DFT results

hybrid DFT (HSE06) predicts that C₅H₈ClN₃ (C2/m, monoclinic) has a calculated band gap Eg of 3.72 eV.
r²SCAN with HSE06 band edges gives the point defect O_{S} in ZrP₂S₆ (P4₂/m, tetragonal) (8k site at (0.21, 0.31, 0.18), growth conditions most favorable to the defect) an energy of defect formation with the Fermi level at the gap centre of 0.41 eV.
r²SCAN+U gives K₃MoO₄ (Pnma, orthorhombic) (remark: the magnetic order is undecided) a maximum local magnetic moment of 0.39 μB, a magnetization of 0.08 T and a lowest energy among non-FM spin configurations, referenced to FM of 0.0 meV per magnetic atom.
r²SCAN with hybrid band edges predicts that amorphous Al0.9Lu0.1O1.5 on GaN (remark: a learned potential made the glass) has a valence band offset (VBO, barrier for holes from GaN into Al₀.₉Lu₀.₁O₁.₅) of 1.302 eV.